AgZn2Ga (space group R3m), (11-20) surface, 8.7 Å film by HSE06 (remark: doubtful: it includes the strain energy of another functional's geometry) => surface formation energy 0.7 J/m²